Calculated properties

Task: estimate the r²SCAN result for tetragonal La3ScMg2 [#123].
Answer: unscreened Drude plasma energy 2.95 eV, lowest unscreened intraband plasma energy over electric-field directions 2.41 eV, lowest plasmon energy 10.54 eV, localised surface plasmon Q factor (−ε_1/ε_2) for 633 nm light 0.29, opaque-surface solar absorptance α_sol 39 % and visible light transmittance of a 10 nm film 27 %

Task: estimate the r²SCAN result for monoclinic Y2Ni2In3 [#12].
Answer: unscreened Drude plasma energy 3.78 eV, lowest unscreened intraband plasma energy over electric-field directions 3.55 eV, lowest plasmon energy 12.89 eV, localised surface plasmon Q factor (−ε_1/ε_2) for 633 nm light 0.07, opaque-surface solar absorptance α_sol 42 % and visible light transmittance of a 10 nm film 27 %

Q: What does r²SCAN give for hexagonal Ta4CuGaC2 [#187]?
A: The unscreened Drude plasma energy is 3.14 eV, the lowest unscreened intraband plasma energy over electric-field directions is 2.44 eV, the lowest plasmon energy is 20.19 eV, the localised surface plasmon Q factor (−ε_1/ε_2) for 633 nm light is 0.09, the opaque-surface solar absorptance α_sol is 43 % and the visible light transmittance of a 10 nm film is 27 %.

Task: estimate the r²SCAN result for cubic Mg2CuAu [#225].
Answer: unscreened Drude plasma energy 8.38 eV, lowest plasmon energy 9.39 eV, localised surface plasmon Q factor (−ε_1/ε_2) for 633 nm light 0.91, opaque-surface solar absorptance α_sol 18 %, visible light transmittance of a 10 nm film 21 % and mean imaginary part of the interband dielectric function from 800 to 2500 nm 20

Q: What does r²SCAN give for orthorhombic NbNi4 [#74]?
A: The unscreened Drude plasma energy is 2.35 eV, the lowest unscreened intraband plasma energy over electric-field directions is 1.54 eV, the lowest plasmon energy is 15.10 eV, the opaque-surface solar absorptance α_sol is 35 %, the visible light transmittance of a 10 nm film is 9 % and the spectral width of the indefinite-permittivity range is 0.00 eV.

Task: estimate the r²SCAN result for PdAlO2 [R-3m].
Answer: unscreened Drude plasma energy 4.05 eV, lowest unscreened intraband plasma energy over electric-field directions 1.07 eV, lowest plasmon energy 3.23 eV, interband absorption onset energy 0.54 eV, transparency bandwidth above the plasmon resonance 0.32 eV and opaque-surface solar absorptance α_sol 58 %

Q: What does r²SCAN give for hexagonal Ta6Ga5 [#194]?
A: The unscreened Drude plasma energy is 2.86 eV, the lowest unscreened intraband plasma energy over electric-field directions is 2.67 eV, the lowest plasmon energy is 19.47 eV, the opaque-surface solar absorptance α_sol is 46 %, the visible light transmittance of a 10 nm film is 22 % and the spectral width of the indefinite-permittivity range is 0.00 eV.

Task: estimate the r²SCAN result for trigonal TaNb3In2C2 [#156].
Answer: unscreened Drude plasma energy 4.27 eV, lowest unscreened intraband plasma energy over electric-field directions 3.10 eV, lowest plasmon energy 17.65 eV, opaque-surface solar absorptance α_sol 48 %, visible light transmittance of a 10 nm film 24 % and spectral width of the indefinite-permittivity range 0.00 eV